When SnVS₃ (Pnma) is calculated with r2SCAN+rVV10, the magnetic moment is 1.2 μB per formula unit. We ran HSE06 on MgSnN₂ (Pna2₁) and found that its magnetic moment is 0.00 μB per formula unit. We ran r²SCAN on Ga₄O₃ (P2₁/c) and found that its magnetic moment is 0.00 μB per formula unit. When ZrTi₂Mo₂N₅ (C2/m) is calculated with r²SCAN, the magnetic moment is 0.00 μB per formula unit. When Y₃BiO₄Br₄ (P4mm) is calculated with r2SCAN+rVV10, the magnetic moment is 0.00 μB per formula unit. We ran HSE06 on Sr₂NiPoO₆ (Fm3̄m) and found that its magnetic moment is 2.0 μB per formula unit. When ScNbN₂ (P6₃/mmc) is calculated with r2SCAN+rVV10, the magnetic moment is 0.00 μB per formula unit. When Tl₉LaTe₆ (I4/m) is calculated with r2SCAN+rVV10, the magnetic moment is 0.00 μB per formula unit. We ran r2SCAN+rVV10 on PbBi2O6 (P-31m) and found that its magnetic moment is 0.00 μB per formula unit. When Nb₃Ge (P4₂/n) is calculated with r²SCAN, the magnetic moment is 0.00 μB per formula unit. When Hf₆CO (P3̄1c) is calculated with r²SCAN, the magnetic moment is 0.00 μB per formula unit. We ran PBE on CoCuIn (P6₃/mmc) (remark: another spin order may be lower) and found that its magnetic moment is 1.18 μB per formula unit.